Calculated properties

crystal; symmetry; case; functional; median MFP of heat-carrying phonons [nm]; thermal-conductivity-weighted median phonon group velocity [km/s]; median lifetime of the phonons responsible for heat conduction [ps]
Gd4B4O11F2; C2/c; at 600 K; r²SCAN; 5.3; 2.4; 2.2